Sr2Ca2Bi2Se (I4/mmm), holes by HSE06 + spin-orbit coupling -> Seebeck coefficient at 300 K (doping 1e+20 per cm³) 71 μV/K
Cs2LiO4P (Cmc21), holes by r²SCAN + spin-orbit coupling (remark: The holes are so heavy that they may hop rather than move in bands, which the calculation assumes) -> Seebeck coefficient at 300 K (doping 1e+18 per cm³) 758 μV/K, Seebeck coefficient at 300 K (doping 1e+19 per cm³) 559 μV/K, Seebeck coefficient at 300 K (doping 1e+20 per cm³) 361 μV/K, Seebeck coefficient at 300 K (doping 1e+21 per cm³) 162 μV/K
Hg4TeSe2S (I-42m), electrons by HSE06 + spin-orbit coupling -> Seebeck coefficient at 300 K (doping 1e+18 per cm³) -92 μV/K, Seebeck coefficient at 300 K (doping 1e+19 per cm³) -43 μV/K
Th3P4-type Sb4Th3, holes by r²SCAN + spin-orbit coupling (remark: The undoped crystal's own electrons and holes change the coefficient by 10 μV/K or more up to 10¹⁹ per cm³ at 300 K, up to 10²⁰ at 600 K and up to 10²⁰ at 900 K, and the second set's often at heavier doping and lower temperature too. Those values hang on the gap, and on giving electrons and holes the same relaxation time. r2SCAN usually makes a gap too narrow. HSE06 gives these bands a gap of 0.07 eV) -> Seebeck coefficient at 300 K (doping 1e+18 per cm³) 61 μV/K, Seebeck coefficient at 300 K (doping 1e+19 per cm³) 273 μV/K, Seebeck coefficient at 300 K (doping 1e+20 per cm³) 167 μV/K, Seebeck coefficient at 300 K (doping 1e+21 per cm³) 53 μV/K
BaAl2Se4 (Cccm), holes by HSE06 + spin-orbit coupling -> Seebeck coefficient at 300 K (doping 1e+18 per cm³) 540 μV/K, Seebeck coefficient at 300 K (doping 1e+19 per cm³) 347 μV/K, Seebeck coefficient at 300 K (doping 1e+20 per cm³) 182 μV/K, Seebeck coefficient at 300 K (doping 1e+21 per cm³) 61 μV/K
Li5NbO5 (C2/c), n-type conduction by r²SCAN + spin-orbit coupling -> Seebeck coefficient at 300 K (doping 1e+18 per cm³) -487 μV/K, Seebeck coefficient at 300 K (doping 1e+19 per cm³) -291 μV/K, Seebeck coefficient at 300 K (doping 1e+20 per cm³) -121 μV/K, Seebeck coefficient at 300 K (doping 1e+21 per cm³) -51 μV/K
Ca2O8Zr3 (C2/m), n-type conduction by HSE06 + spin-orbit coupling -> Seebeck coefficient at 300 K (doping 1e+18 per cm³) -521 μV/K, Seebeck coefficient at 300 K (doping 1e+19 per cm³) -325 μV/K, Seebeck coefficient at 300 K (doping 1e+20 per cm³) -147 μV/K, Seebeck coefficient at 300 K (doping 1e+21 per cm³) -45 μV/K
Bi2Sb2Se3Te3 (R3m), holes by r²SCAN + spin-orbit coupling (remark: The undoped crystal's own electrons and holes change the coefficient by 10 μV/K or more up to 10¹⁹ per cm³ at 300 K, up to 10²⁰ at 600 K and up to 10²⁰ at 900 K, and the second set's often at heavier doping and lower temperature too. Those values hang on the gap, and on giving electrons and holes the same relaxation time. r2SCAN usually makes a gap too narrow. HSE06 gives these bands a gap of 0.06 eV) -> Seebeck coefficient at 300 K (doping 1e+19 per cm³) 274 μV/K, Seebeck coefficient at 300 K (doping 1e+20 per cm³) 140 μV/K